Computed values

SG4 gives triclinic Li2HPS4 (space group No. 1) a cell volume (8 atoms) of 145.2 Å³.

MEAM (force field) predicts that tetragonal Co3Fe (space group No. 123) has a cell volume of 90.86 Å³ and a number of atoms in the cell of 8.

r2SCAN-L gives cubic Cu6Si2N (space group No. 225) a cell volume (Z = 4) of 432.5 Å³.

MACE-MPA-0 (machine-learned potential) predicts that hexagonal CuSrSb (space group No. 194) has a cell volume (Z = 2) of 158.1 Å³ and a volume per atom of 26.34 Å³.

DFT-r2SCAN gives HoNiBi (space group F-43m) (remark: doubtful: the cells may be in different spin or electronic states, so their differences needn't come from the stated change) a cell volume of 270.4 Å³ and a number of formula units Z of 4.

GFN1-xTB (tight binding) predicts that monoclinic Ga3AsP2 (space group No. 9) has a cell volume of 550.3 Å³, a number of atoms in the cell of 24 and a volume per atom of 22.93 Å³.

DFT-r2SCAN gives tetragonal ZrCo2Si2 (space group No. 139) a cell volume of 132.8 Å³ and a number of formula units Z of 2.

DFT-r2SCAN gives Ag3Ga2Al6 (space group R-3m) a cell volume (hexagonal axes, 33 atoms) of 542.2 Å³.

PET-OMat-S (machine-learned potential) gives trigonal VSiC2 (space group No. 156) a cell volume (12 atoms) of 132.5 Å³ and a volume per atom of 11.04 Å³.

vdW-DF-cx gives ilmenite FeTiO3 (space group R-3) a cell volume (hexagonal axes) of 305.1 Å³ and a number of formula units Z of 6.

DFT-r2SCAN predicts that KPtH3 (space group P63/mmc) has a cell volume (Z = 2) of 148.3 Å³.

DFT-r2SCAN gives BaGd2PtO5 (space group P4/mbm) a cell volume of 259.4 Å³, a number of atoms in the cell of 18 and a volume per atom of 14.41 Å³.